Computed values

Calculations on Au2BiAs (R-3m) with r²SCAN yield an imaginary part of the dielectric constant due to interband transitions at 0.5 eV of 61, an imaginary part of the dielectric constant due to interband transitions at 0.75 eV of 79, an imaginary part of the dielectric constant due to interband transitions at 1 eV of 88, an imaginary part of the dielectric constant due to interband transitions at 1.25 eV of 50, an imaginary part of the dielectric constant due to interband transitions at 1.5 eV of 37 and an imaginary part of the dielectric constant due to interband transitions at 2 eV of 24.

Calculations on CaMgPd2 (P4/mmm) with r²SCAN yield an imaginary part of the dielectric constant due to interband transitions at 3 eV of 6.3 and an imaginary part of the dielectric constant due to interband transitions at 5 eV of 3.7.

Calculations on Cu2Au2Si (Fmm2) with r²SCAN yield an imaginary part of the dielectric constant due to interband transitions at 3 eV of 18 and an imaginary part of the dielectric constant due to interband transitions at 5 eV of 5.9.

With r²SCAN, we obtain for Sc2Co2Sn (Immm) an imaginary part of the dielectric constant due to interband transitions at 3 eV of 13 and an imaginary part of the dielectric constant due to interband transitions at 5 eV of 7.9.

With r²SCAN, we obtain for ZnIn3 (R-3m) an imaginary part of the dielectric constant due to interband transitions at 3 eV of 6.7 and an imaginary part of the dielectric constant due to interband transitions at 5 eV of 1.1.

Calculations on ordered SrAu2Sn0.5Ge1.5 (P-4m2) with r²SCAN yield an imaginary part of the dielectric constant due to interband transitions at 3 eV of 11 and an imaginary part of the dielectric constant due to interband transitions at 5 eV of 6.3.

Calculations on Sc5Ge3 (P6_3/mcm) with r²SCAN yield an imaginary part of the dielectric constant due to interband transitions at 3 eV of 13 and an imaginary part of the dielectric constant due to interband transitions at 5 eV of 10.

With r²SCAN, we obtain for Mn2Fe (Cmcm) an imaginary part of the dielectric constant due to interband transitions at 0.5 eV of 64, an imaginary part of the dielectric constant due to interband transitions at 0.75 eV of 49, an imaginary part of the dielectric constant due to interband transitions at 1 eV of 42, an imaginary part of the dielectric constant due to interband transitions at 1.25 eV of 32, an imaginary part of the dielectric constant due to interband transitions at 1.5 eV of 27 and an imaginary part of the dielectric constant due to interband transitions at 2 eV of 20.

With r²SCAN, we obtain for Sc3Zr (Imm2) an imaginary part of the dielectric constant due to interband transitions at 3 eV of 12 and an imaginary part of the dielectric constant due to interband transitions at 5 eV of 4.4.

With r²SCAN, we obtain for La2Pd3AuAs4 (P-4m2) an imaginary part of the dielectric constant due to interband transitions at 3 eV of 12 and an imaginary part of the dielectric constant due to interband transitions at 5 eV of 7.5.

With r²SCAN, we obtain for Ca2Pt4ZnGe3 (P-4m2) an imaginary part of the dielectric constant due to interband transitions at 3 eV of 8.1 and an imaginary part of the dielectric constant due to interband transitions at 5 eV of 6.1.

With r²SCAN, we obtain for V8Cr2Ir (C2/m) an imaginary part of the dielectric constant due to interband transitions at 0.5 eV of 89, an imaginary part of the dielectric constant due to interband transitions at 0.75 eV of 66, an imaginary part of the dielectric constant due to interband transitions at 1 eV of 46, an imaginary part of the dielectric constant due to interband transitions at 1.25 eV of 42, an imaginary part of the dielectric constant due to interband transitions at 1.5 eV of 38 and an imaginary part of the dielectric constant due to interband transitions at 2 eV of 30.

With r²SCAN, we obtain for PdAu6In (P-6m2) an imaginary part of the dielectric constant due to interband transitions at 0.5 eV of 57, an imaginary part of the dielectric constant due to interband transitions at 0.75 eV of 38, an imaginary part of the dielectric constant due to interband transitions at 1 eV of 28, an imaginary part of the dielectric constant due to interband transitions at 1.25 eV of 31, an imaginary part of the dielectric constant due to interband transitions at 1.5 eV of 22 and an imaginary part of the dielectric constant due to interband transitions at 2 eV of 12.

Calculations on Zr4BiAsP2 (P-6m2) with r²SCAN yield an imaginary part of the dielectric constant due to interband transitions at 0.5 eV of 60, an imaginary part of the dielectric constant due to interband transitions at 0.75 eV of 43, an imaginary part of the dielectric constant due to interband transitions at 1 eV of 34, an imaginary part of the dielectric constant due to interband transitions at 1.25 eV of 28, an imaginary part of the dielectric constant due to interband transitions at 1.5 eV of 23 and an imaginary part of the dielectric constant due to interband transitions at 2 eV of 20.

With r²SCAN, we obtain for WAl2 (P6_422) an imaginary part of the dielectric constant due to interband transitions at 3 eV of 8.2 and an imaginary part of the dielectric constant due to interband transitions at 5 eV of 16.

With r²SCAN, we obtain for Cu2Ag3Au4 (C2/m) an imaginary part of the dielectric constant due to interband transitions at 3 eV of 5.8 and an imaginary part of the dielectric constant due to interband transitions at 5 eV of 4.5.

With r²SCAN, we obtain for BaPtZn4 (Pmma) an imaginary part of the dielectric constant due to interband transitions at 0.5 eV of 84, an imaginary part of the dielectric constant due to interband transitions at 0.75 eV of 46, an imaginary part of the dielectric constant due to interband transitions at 1 eV of 39, an imaginary part of the dielectric constant due to interband transitions at 1.25 eV of 28, an imaginary part of the dielectric constant due to interband transitions at 1.5 eV of 18 and an imaginary part of the dielectric constant due to interband transitions at 2 eV of 10.

Calculations on YbBO2(OH) (P2_1/c) with r²SCAN yield an imaginary part of the dielectric constant due to interband transitions at 3 eV of 1.1 and an imaginary part of the dielectric constant due to interband transitions at 5 eV of 0.28.

With r²SCAN, we obtain for La5Pd5Cu2 (C2/m) an imaginary part of the dielectric constant due to interband transitions at 3 eV of 13 and an imaginary part of the dielectric constant due to interband transitions at 5 eV of 7.2.

Calculations on LaAgSn2 (P4/nmm) with r²SCAN yield an imaginary part of the dielectric constant due to interband transitions at 3 eV of 10 and an imaginary part of the dielectric constant due to interband transitions at 5 eV of 6.2.

Calculations on Sr3Mg7Ga4 (C2/m) with r²SCAN yield an imaginary part of the dielectric constant due to interband transitions at 0.5 eV of 60, an imaginary part of the dielectric constant due to interband transitions at 0.75 eV of 53, an imaginary part of the dielectric constant due to interband transitions at 1 eV of 46, an imaginary part of the dielectric constant due to interband transitions at 1.25 eV of 32, an imaginary part of the dielectric constant due to interband transitions at 1.5 eV of 25 and an imaginary part of the dielectric constant due to interband transitions at 2 eV of 16.

Calculations on CrCo2Zn (P4/mmm) with r²SCAN yield an imaginary part of the dielectric constant due to interband transitions at 0.5 eV of 43, an imaginary part of the dielectric constant due to interband transitions at 0.75 eV of 29, an imaginary part of the dielectric constant due to interband transitions at 1 eV of 26, an imaginary part of the dielectric constant due to interband transitions at 1.25 eV of 27, an imaginary part of the dielectric constant due to interband transitions at 1.5 eV of 29 and an imaginary part of the dielectric constant due to interband transitions at 2 eV of 34.

Calculations on Y6Ge2PSe3 (C2/m) with r²SCAN yield an imaginary part of the dielectric constant due to interband transitions at 0.5 eV of 1.4, an imaginary part of the dielectric constant due to interband transitions at 0.75 eV of 1.5, an imaginary part of the dielectric constant due to interband transitions at 1 eV of 2.8, an imaginary part of the dielectric constant due to interband transitions at 1.25 eV of 6.6, an imaginary part of the dielectric constant due to interband transitions at 1.5 eV of 9.5 and an imaginary part of the dielectric constant due to interband transitions at 2 eV of 8.8.

Calculations on Ca3La3Si4 (Amm2) with r²SCAN yield an imaginary part of the dielectric constant due to interband transitions at 0.5 eV of 15, an imaginary part of the dielectric constant due to interband transitions at 0.75 eV of 10, an imaginary part of the dielectric constant due to interband transitions at 1 eV of 12, an imaginary part of the dielectric constant due to interband transitions at 1.25 eV of 15, an imaginary part of the dielectric constant due to interband transitions at 1.5 eV of 20 and an imaginary part of the dielectric constant due to interband transitions at 2 eV of 19.

Calculations on MgNiAs (Pnma) with r²SCAN yield an imaginary part of the dielectric constant due to interband transitions at 3 eV of 13 and an imaginary part of the dielectric constant due to interband transitions at 5 eV of 7.1.

Calculations on CaYGa (Cmcm) with r²SCAN yield an imaginary part of the dielectric constant due to interband transitions at 3 eV of 6.1 and an imaginary part of the dielectric constant due to interband transitions at 5 eV of 5.6.

With r²SCAN, we obtain for MgNi2Ga2 (P-3m1) an imaginary part of the dielectric constant due to interband transitions at 3 eV of 16 and an imaginary part of the dielectric constant due to interband transitions at 5 eV of 10.

Calculations on Y4Pt5Cu (C2/m) with r²SCAN yield an imaginary part of the dielectric constant due to interband transitions at 3 eV of 14 and an imaginary part of the dielectric constant due to interband transitions at 5 eV of 7.1.

Calculations on Mg2Hg (Pnma) with r²SCAN yield an imaginary part of the dielectric constant due to interband transitions at 0.5 eV of 90, an imaginary part of the dielectric constant due to interband transitions at 0.75 eV of 62, an imaginary part of the dielectric constant due to interband transitions at 1 eV of 47, an imaginary part of the dielectric constant due to interband transitions at 1.25 eV of 41, an imaginary part of the dielectric constant due to interband transitions at 1.5 eV of 32 and an imaginary part of the dielectric constant due to interband transitions at 2 eV of 24.

With r²SCAN, we obtain for W2Si (I4/mcm) an imaginary part of the dielectric constant due to interband transitions at 3 eV of 15 and an imaginary part of the dielectric constant due to interband transitions at 5 eV of 12.

With r²SCAN, we obtain for BaMg2Ge (P4/nmm) an imaginary part of the dielectric constant due to interband transitions at 3 eV of 14 and an imaginary part of the dielectric constant due to interband transitions at 5 eV of 4.8.

With r²SCAN, we obtain for MgPd2 (C2/m) an imaginary part of the dielectric constant due to interband transitions at 0.5 eV of 54, an imaginary part of the dielectric constant due to interband transitions at 0.75 eV of 33, an imaginary part of the dielectric constant due to interband transitions at 1 eV of 23, an imaginary part of the dielectric constant due to interband transitions at 1.25 eV of 23, an imaginary part of the dielectric constant due to interband transitions at 1.5 eV of 24 and an imaginary part of the dielectric constant due to interband transitions at 2 eV of 20.